crystal, symmetry, functional, "unit-cell volume (hexagonal axes, 24 atoms) [Å³]"
B4N2PAs, R3m, r²SCAN, 221.7